Calculated properties

rubidium cadmium scandium bromide (RbCd2ScBr8) (space group C2/m) / r²SCAN+rVV10 / volume of the conventional unit cell: 790.8 Å³ / number of atoms in the cell: 24
Sc6Al2N (space group Fm-3m) / r²SCAN / unit cell volume (36 atoms): 697.0 Å³
strontium nickel fluoride (Sr2NiF6) (space group P21/c) / r²SCAN+U+rVV10 / unit-cell volume: 228.1 Å³ / number of formula units Z: 2
lead titanium sulfide (PbTiS2) (space group R-3m) / r²SCAN+rVV10 / volume of the unit cell (hexagonal axes): 262.8 Å³ / number of atoms in the cell: 12
tantalum nitride (Ta4N5) (space group I4/m) / GGA-PBE / unit cell volume: 203.6 Å³ / number of formula units Z: 2
PbCd2Se2Te (space group Immm) / PET-OMAD-S (machine-learned potential) / unit-cell volume: 313.1 Å³ / number of formula units Z: 2
Cd2SnSiP4 (space group I-4) / r²SCANh / conventional cell volume: 370.9 Å³ / number of formula units Z: 2
niobium gallium carbide (Nb2GaC) (space group R3m) / OFR2 / volume of the conventional unit cell (hexagonal axes, 12 atoms): 170.7 Å³ / volume per atom: 14.23 Å³
Ni-Cu compound Ni5Cu (space group P4/mmm) / GGA-PBEsol / unit cell volume (6 atoms): 63.13 Å³
Li2TeBr6 (space group P-31m) / r²SCAN+rVV10 / unit cell volume (Z = 1): 246.0 Å³
Cd5Se3Te2 (space group Immm) / PET-OMat-S (machine-learned potential) / cell volume V: 516.1 Å³ / number of atoms in the cell: 20
Ti4IrAg (space group P4/mmm) / HSE / cell volume V (6 atoms): 97.59 Å³
monoclinic chromium(III) chloride / r²SCAN+U+rVV10 / unit-cell volume (Z = 4): 356.8 Å³
indium gallium carbide (In3Ga5C6) (space group Pm) / PET-MAD-S 1.6 (machine-learned potential) / volume of the unit cell: 203.1 Å³ / number of atoms in the cell: 14
rubidium mercury fluoride (Rb6HgF12) (space group R-3) / r²SCAN / volume of the unit cell (hexagonal axes): 1267 Å³ / number of formula units Z: 3 / volume per atom: 22.22 Å³
calcium magnesium selenide (Ca2MgSe3) (space group Cc) / r²SCAN-L / unit cell volume (Z = 4): 757.3 Å³ / volume per atom: 31.56 Å³
CdGa4Sb4Te (space group Imm2) / r²SCAN / unit cell volume (Z = 2): 600.4 Å³
Nb-Ta compound NbTa2 (space group P-3m1) / r²SCAN / volume of the conventional unit cell: 56.00 Å³ / number of formula units Z: 1
A-type Lu2O3 (space group P-3m1) / PET-OMat-S+D3(BJ) (machine-learned potential) / cell volume V (Z = 1): 61.96 Å³
orthorhombic BaBr2 (space group Pnma) / vdW-DF3-opt2 / unit cell volume: 398.6 Å³ / number of formula units Z: 4
MnAs2O6 (space group P-31m) / PET-OMat-S (machine-learned potential) / cell volume V: 98.86 Å³ / number of atoms in the cell: 9
ilmenite NaBiO3 (space group R-3) / GGA-PBEsol / volume of the unit cell (hexagonal axes): 446.1 Å³ / number of formula units Z: 6 / volume per atom: 14.87 Å³
HfPtAuCu (space group I-4m2) / GGA-PBEsol / unit cell volume (Z = 2): 125.8 Å³
BaSrCdPBi (space group Cmc21) / r²SCAN / volume of the conventional unit cell: 658.5 Å³ / number of formula units Z: 4 / volume per atom: 32.93 Å³